Calculations on orthorhombic BaPd [Cmcm] with r²SCAN yield a density of 6.61 g/cc, a decomposition energy (negative if stable) of 9 meV per atom, a cohesive energy per atom of 3.65 eV/atom and a DOS at the Fermi level of 0.14 per eV per atom.
Calculations on 1T-zirconium(IV) telluride [P-3m1] with r²SCAN+rVV10 yield a density of 6.20 g/cc, a decomposition energy (negative if stable) of -72 meV per atom, a cohesive energy per atom of 4.72 eV/atom and a DOS at the Fermi level of 0.20 per eV per atom. In experiments on ZrTe2 (P-3m1), the density is 6.38 g/cm³ and the cohesive energy is 4.58 eV per atom (heats of formation).